Within r²SCAN+rVV10, amorphous (SiO2)0.942(P2O5)0.058 (remark: a learned potential made the glass) is found to have a κ_min (Cahill-Pohl, 300 K) of 1.0 W/mK, a high-temperature amorphous limit of thermal conductivity (Cahill–Pohl) of 1.2 W/mK, a longitudinal acoustic (LA) sound velocity vLA of 5.70 km s⁻¹ and a transverse sound velocity vt of 3.52 km s⁻¹. OsRuEuP2 in I-4m2 was studied in r2SCAN, where its computed bandgap energy equals 0.00 eV. the SnAg2BaTeSe3(-1 1 1) surface in P1 (outermost layer Se, subsurface Se and AgSn, from the bulk band edges) was studied in r²SCAN+rVV10, where its E_vac − E_CBM equals 4.23 eV. Within TM, Y3AgCd2 in P-3m1 (remark: doubtful: it includes the strain energy of another functional's geometry) is found to have an enthalpy of formation of -0.31 eV atom⁻¹. Within HSE06 with spin–orbit coupling, niobium trisulfide-I is found to have an intrinsic electrical conductivity in the most conductive direction divided by the relaxation time at 600 K of 0.00063 ×10¹⁸ per Ω m s, an intrinsic electrical conductivity in the most conductive direction divided by the relaxation time at 900 K of 0.038 ×10¹⁸ per Ω m s, an undoped electrical conductivity over relaxation time along the second principal axis at 600 K of 0.00043 ×10¹⁸ per Ω m s, an undoped electrical conductivity over relaxation time along the second principal axis at 900 K of 0.023 ×10¹⁸ per Ω m s, an undoped electrical conductivity over relaxation time along the third principal axis at 600 K of 0.00015 ×10¹⁸ per Ω m s and an undoped electrical conductivity over relaxation time along the third principal axis at 900 K of 0.0066 ×10¹⁸ per Ω m s. A F self-interstitial in rutile magnesium fluoride (in the growth that favours it most) was studied in r²SCAN with HSE06 band edges, where its formation energy E_f of the defect with charge +1 for a Fermi level at the top of the valence band equals 1.79 eV, its formation energy E_f of the defect with charge 0 for a Fermi level at the top of the valence band equals 2.57 eV and its formation energy E_f of the defect with charge -1 for a Fermi level at the top of the valence band equals 5.77 eV. Within r²SCAN with spin–orbit coupling, Ru6CrTi5 in Immm is found to have a magnetic anisotropy energy density of 0.28 MJ/m³, an E_MCA of 0.29 meV per magnetic atom and a spin-only magnetisation of 0.15 T. Within r²SCAN with spin–orbit coupling, AlCoFe6 in P4/mmm is found to have an orbital moment of Co for c-axis magnetisation of 0.066 Bohr magnetons and an orbital moment μL of Co for spins parallel to the a axis of 0.070 Bohr magnetons. Ca3BN3 in P4/mmm was studied in r²SCAN+rVV10, where its density ρ equals 2.85 g cm⁻³, its energy relative to competing phases equals -61 meV atom⁻¹ and its cohesive energy equals 5.22 eV atom⁻¹. Within r²SCAN+rVV10, PrKS2 in R-3m (at 300 K) is found to have a cubic-to-harmonic force ratio in percent at classical thermal displacements of 21, a percentage contribution of four-phonon processes to the scattering of heat-carrying phonons of 8 and an off-diagonal contribution to lattice thermal conductivity in percent of 2. BiTi2Zr2Sb in I4mm was studied in r2SCAN (remark: metallic, and in good metals electrons carry most of the heat), where its B/G ratio equals 2.66, its vl equals 4.62 km s⁻¹, its shear sound velocity equals 2.31 km s⁻¹, its mean acoustic wave velocity equals 2.59 km s⁻¹, its ΘD equals 279 K and its minimum lattice thermal conductivity equals 0.67 W/mK. Mn8B3C in P422 was studied in MACE-MPA-0 (machine-learned potential), where its lowest zone-center optical phonon frequency (negative if imaginary) equals -271.6 cm-1. Within r²SCAN+rVV10, the (001) surface of Ni3GeSi2 in P21/m (7.9 Å film) is found to have an E_vac − EF of 4.72 eV. Sr4In2Ga in R-3m was studied in r2SCAN, where its principal component of the electric field gradient at the indium site equals -1.50 ×10²¹ V/m², its In quadrupolar asymmetry parameter ηQ equals 0.00, its unsigned quadrupole coupling constant (QCC) of In equals 28.0 MHz, its highest NQR transition frequency for In equals 4.66 MHz, its principal component of the electric field gradient at the gallium site equals 0.04 ×10²¹ V/m² and its Ga quadrupolar asymmetry parameter ηQ equals 0.00. Al2Pd2La in I4/mmm was studied in r2SCAN, where its N_5d(EF) of La in states/(eV·La atom) equals 1.03, its N_4f(EF) of La in states/(eV·La atom) equals 0.095, its N_4d(EF) of Pd in states/(eV·Pd atom) equals 0.26 and its N_3p(EF) of Al in states/(eV·Al atom) equals 0.69. PaNiBiO6 in P312 was studied in r²SCAN+U, where its total magnetic moment per atom equals 0.00 μB per atom.